Simulation summary

crystal	space group	case	theory	result
Nb₆C₅(021)/TaN(101̄0) (P6̄m2) junction	-	-	r2SCAN+rVV10	interfacial work of separation 2.38 J/m²; shortest distance across the interface 2.02 angstrom; V_CPD -2.11 eV
Ru-Co-Cu-Ni compound Ru₆Co₄CuNi	P3m1	2 + 2 superlattice	PBEsol	net magnetization 0.57 μB per atom
irarsite (IrAsS)	P2₁3	wavelength: 405, thickness: 2000, diameter: 20, bias: 3, gap: HSE06, bands: semilocal	a photodiode's simulation (drift-diffusion, with HSE06's gap and AMSET on r2SCAN's bands)	photodetector bandwidth 7.29 GHz; QE at 405 nm 100 %; product of 3 dB bandwidth and QE 7.29 GHz; saturation photocurrent per unit area 696.0 A/cm²
NdRh₂P₂ (neodymium rhodium phosphide)	P4/nmm	-	r2SCAN	intraband plasma frequency Ω_p 3.6 eV; rms Fermi velocity 0.39 ×10⁶ m/s; Allen–Dynes logarithmically averaged phonon energy 19 meV; λ-weighted rms phonon frequency √⟨ω²⟩ 24 meV; electron-phonon coupling constant λ times mean square phonon energy 330 meV²; λ-weighted median phonon energy 18 meV